First-principles data

Calculations on n-type carriers in chalcopyrite beryllium silicon nitride with r²SCAN+SOC yield a thermopower at 600 K for a doping level of 1e+18 cm⁻³ of -524 μV K⁻¹, a thermopower at 600 K for a doping level of 1e+19 cm⁻³ of -331 μV K⁻¹, a thermopower at 600 K for a doping level of 1e+20 cm⁻³ of -164 μV K⁻¹ and a thermopower at 600 K for a doping level of 1e+21 cm⁻³ of -49 μV K⁻¹.
Calculations on p-type carriers in yttrium digermanate (Y₂Ge₂O₇) [No. 12] with HSE06+SOC yield a thermopower at 600 K for a doping level of 1e+18 cm⁻³ of 789 μV K⁻¹, a thermopower at 600 K for a doping level of 1e+19 cm⁻³ of 591 μV K⁻¹, a thermopower at 600 K for a doping level of 1e+20 cm⁻³ of 393 μV K⁻¹ and a thermopower at 600 K for a doping level of 1e+21 cm⁻³ of 202 μV K⁻¹.